When monoclinic La3Mg7Rh4 (C2/m) is calculated with r2SCAN, the permittivity at 633 nm (ε1) is -4.7 and the permittivity at 633 nm (ε2) is 19.